First-principles data

1. Na2SiS3 [Cc]: r²SCAN+rVV10 total magnetic moment per formula unit 0.00 μB
2. UHCl6 [P-1]: r²SCAN+rVV10 magnetic moment 1.00 μB per formula unit
3. TaNbO2N2 [C2/m]: DFT-r2SCAN total magnetic moment 0.00 μB per formula unit
4. Cu2ZnMn(AsO4)2 [C2/m]: DFT-r2SCAN total spin moment per formula unit 0.00 μB
5. RaBiO2Br [I4_1/amd]: r²SCAN+rVV10 magnetic moment 0.00 μB per formula unit
6. Sc4Au3In [Im-3m]: DFT-r2SCAN total magnetic moment 0.00 μB/formula unit
7. BaFe6As4O20 [Pm]: r²SCAN+U net moment per formula unit 0.00 μB
8. alpha-B2O3: PBE0 magnetic moment per formula unit 0.00 μB
9. Zr2V6Sb9 [P4/nmm]: DFT-PBEsol net moment 0.00 μB/formula unit
10. Sc2Se [Cmcm]: DFT-r2SCAN net moment 0.00 μB/formula unit
11. Pb2Bi2Se5 [P-3m1]: rev-vdW-DF2 magnetic moment per formula unit 0.00 μB
12. FeCo6 [I4/mmm]: DFT-r2SCAN magnetic moment 14.3 μB/formula unit
13. PrNi2Ge2 [I4/mmm]: DFT-r2SCAN (remark: 4f moments left out) total magnetic moment 0.00 μB/formula unit
14. K2Na8O5 [R-3m]: r²SCAN+rVV10 magnetic moment per formula unit 0.00 μB
15. Rb5K7Se6 [Amm2]: r²SCAN+rVV10 magnetic moment per formula unit 0.00 μB
16. Ir3O5 [Pmn2_1]: DFT-r2SCAN (remark: the magnetic order is undecided) total spin moment 0.09 μB/formula unit
17. Ta14AuS2 [R-3]: DFT-r2SCAN net moment 0.00 μB/formula unit
18. SnMo3SiN5 [P-1]: r²SCAN+rVV10 magnetic moment 0.00 μB per formula unit
19. Pd5Ag2Sn [I4/mmm]: DFT-r2SCAN net moment 0.00 μB/formula unit
20. Pm2Mo3O12 [C2/c]: DFT-HSE06 (remark: 4f moments left out) total magnetic moment per formula unit 0.00 μB
21. BaBiO2F [Cmcm]: r²SCANh net moment m per formula unit 0.00 μB
22. Sr3Mg4Be2N6 [C2/m]: DFT-r2SCAN total spin moment per formula unit 0.00 μB
23. YRh3 [P6_3/mmc]: DFT-r2SCAN magnetic moment per formula unit 0.00 μB
24. YFeBC [P4mm]: DFT-PBEsol (remark: another spin order may be lower) total magnetic moment 1.47 μB per formula unit